formula  case  theory  n-type Seebeck coefficient S (10¹⁹ cm⁻³, 300 K, AMSET) [μV K⁻¹]
chalcopyrite ZnSiP<sub>2</sub>  temperature: 300, carriers: electrons, doping: 19  AMSET in r2SCAN with spin-orbit coupling  -273